First-principles data

At the PET-OMat-S (machine-learned potential) level, HfZrTi2P2 (#107) shows a VRH shear modulus G of 94.78 GPa, an E_VRH of 235.4 GPa, an elastic stiffness coefficient c11 of 238.0 GPa, an elastic stiffness coefficient c12 of 133.6 GPa, an elastic stiffness coefficient c13 of 81.47 GPa and an elastic stiffness coefficient c33 of 297.4 GPa.

According to DFT-HSE06, PbGa2Te4 (#66) has a calculated smallest valence-to-conduction band separation at the same k-point of 1.43 eV.